{"compound": "CoS", "space_group": "P4/nmm", "method": "r2SCAN+rVV10", "remark": "the magnetic order is undecided", "net magnetic moment [μB/formula unit]": 0.5}
{"compound": "Fe₂IrNi", "space_group": "P4/mmm", "method": "DFT-PBE", "remark": "doubtful", "net magnetic moment [μB/formula unit]": 7.39}
{"compound": "CsSc(SeO₄)₂", "space_group": "P3̄", "method": "DFT-HSE06", "net magnetic moment [μB/formula unit]": 0.00}
{"compound": "CdPdO₂", "space_group": "Pmna", "method": "r2SCANh", "net magnetic moment [μB/formula unit]": 0.00}